Computed values

Q: What does PBEsol give for TiTlAuAg2Te4 (space group P-42m)?
A: The unit cell volume (9 atoms) is 286.0 Å³ and the volume per atom is 31.77 Å³.

Q: What does rVV10 give for carbon ditelluride (CTe2) (space group Pa-3)?
A: The unit cell volume is 417.2 Å³ and the number of atoms in the cell is 12.

Task: estimate the PBEsol result for Pd4Co2Fe3Mn (space group Pmm2) (remark: doubtful).
Answer: unit cell volume 125.6 Å³ and number of atoms in the cell 10

Task: estimate the LDA result for WAl (space group Cmmm).
Answer: unit cell volume (Z = 2) 59.03 Å³

Task: estimate the LDA result for SnCdF4 (space group R-3m).
Answer: unit cell volume (hexagonal axes) 254.0 Å³ and number of atoms in the cell 18

Task: estimate the vdW-DF-cx result for 1T-tin diselenide (space group P-3m1).
Answer: unit cell volume 77.33 Å³, number of atoms in the cell 3 and volume per atom 25.78 Å³

Task: estimate the PET-OMAD-S (machine-learned potential) result for CaMgSi (space group P4/nmm).
Answer: unit cell volume 136.2 Å³ and number of formula units Z 2

Q: What does PBE give for Zr4Tc (space group I4/m)?
A: The unit cell volume (10 atoms) is 210.5 Å³ and the volume per atom is 21.05 Å³.

Task: estimate the r2SCAN+D3(BJ) result for TiZrHfSe6 (space group Cm).
Answer: unit cell volume 435.9 Å³ and number of atoms in the cell 18

Task: estimate the r²SCAN result for CoLaBaO4 (space group P4/nmm).
Answer: unit cell volume (14 atoms) 190.8 Å³ and volume per atom 13.63 Å³

Q: What does r²SCAN give for InRhCe (space group P-62m)?
A: The unit cell volume is 195.9 Å³, the number of formula units Z is 3 and the volume per atom is 21.77 Å³.

Q: What does rVV10 give for AuAgTe4 (space group P2/c)?
A: The unit cell volume (12 atoms) is 358.9 Å³.

Q: What does LDA give for In2PAs (space group P-4m2)?
A: The unit cell volume is 104.4 Å³ and the number of formula units Z is 1.

Q: What does r²SCAN give for Ni2PtCoSi2 (space group P4mm)?
A: The unit cell volume (6 atoms) is 71.29 Å³ and the volume per atom is 11.88 Å³.

Q: What does r²SCAN give for chromium triiodide (CrI3) (space group Pm-3m)?
A: The unit cell volume (Z = 1) is 139.6 Å³.

Task: estimate the RPBE result for cubic Laves phase CuBe2.
Answer: unit cell volume 221.7 Å³ and number of atoms in the cell 24